Computed values

r2SCAN+U predicts that Ba2FeO6Sr (space group Fm-3m) has an elastic constant (C11) of 216 GPa, an elastic constant (C12) of 56.7 GPa and an elastic constant (C44) of 28.8 GPa.
r2SCAN meta-GGA predicts that NiZn4Zr5 (space group P4/mmm) has an elastic constant (C11) of 153 GPa, an elastic constant (C12) of 95.4 GPa, an elastic constant (C13) of 101 GPa, an elastic constant (C33) of 150 GPa, an elastic constant (C44) of 58.1 GPa and an elastic constant (C66) of 62.1 GPa.
r2SCAN meta-GGA gives MnPd2Zn (space group Pmmm) an elastic constant (C44) of 83.4 GPa, an elastic constant (C55) of 52.7 GPa and an elastic constant (C66) of 91.5 GPa.
r2SCAN+rVV10 gives F3MoN (space group P-1) an elastic constant (C24) of 12.6 GPa, an elastic constant (C25) of -2.6 GPa, an elastic constant (C26) of 4.6 GPa, an elastic constant (C34) of 4.7 GPa, an elastic constant (C35) of -9.9 GPa and an elastic constant (C36) of -1.6 GPa.
r2SCAN meta-GGA predicts that Mo2PdRu (space group I4/mmm) has an elastic constant (C11) of 376 GPa, an elastic constant (C12) of 258 GPa, an elastic constant (C13) of 196 GPa, an elastic constant (C33) of 452 GPa, an elastic constant (C44) of 179 GPa and an elastic constant (C66) of 220 GPa.
r2SCAN meta-GGA predicts that delta-O7Si2Y2 (space group Pnma) has an elastic constant (C44) of 105 GPa, an elastic constant (C55) of 67.6 GPa and an elastic constant (C66) of 72.4 GPa.
r2SCAN meta-GGA predicts that NbO6Sr2Y (space group C2/m) has an elastic constant (C44) of 65.9 GPa, an elastic constant (C55) of 86.3 GPa, an elastic constant (C66) of 53.0 GPa, an elastic constant (C15) of 6.0 GPa, an elastic constant (C25) of -16.2 GPa and an elastic constant (C35) of -20.9 GPa.
r2SCAN meta-GGA predicts that BaO5Se2 (space group P2_1/c) has an elastic constant (C11) of 82.9 GPa, an elastic constant (C12) of 23.2 GPa, an elastic constant (C13) of 23.4 GPa, an elastic constant (C22) of 61.3 GPa, an elastic constant (C23) of 18.3 GPa and an elastic constant (C33) of 78.4 GPa.